Simulation summary

Calculations on CrB-type NiB (+3% biaxial strain in the (001) plane) with PET-MAD-S 1.6 (machine-learned potential) yield a lowest optical phonon frequency at Γ (imaginary shown as negative) of 170.4 cm^-1.